## rock salt-structured TaN(001) covered by K(110)
r²SCAN+rVV10 results
contact angle: 0 degrees
spacing: 2.78 Å